Compound	Symmetry	System	Method	Result
tavorite-type basic iron sulfate	C2/c, monoclinic	-	r2SCAN+U	electron effective mass me* along the b direction 12 m_0; effective mass of electrons in the [101] direction 13 m_0
Mo2TaVC2	Cm, monoclinic	fixed Ti2TaVC2 cell	DFT-HSE06	density of electronic states g(E) within roughly 0.2 eV on either side of the Fermi level 0.414 states/eV per atom
RaCd2Bi2	P-3m1, trigonal	-	HISS	calculated Eg 0.0 eV
Ba3MgMo2O9	C2, monoclinic	-	r2SCAN+U	phonon contribution to the Helmholtz free energy (T = 50 K) 58 meV/atom; phonon contribution to the Helmholtz free energy (T = 100 K) 56 meV/atom; phonon contribution to the Helmholtz free energy (T = 200 K) 45 meV/atom; phonon contribution to the Helmholtz free energy (T = 298 K) 26 meV/atom; phonon contribution to the Helmholtz free energy (T = 600 K) -69 meV/atom; phonon contribution to the Helmholtz free energy (T = 1000 K) -253 meV/atom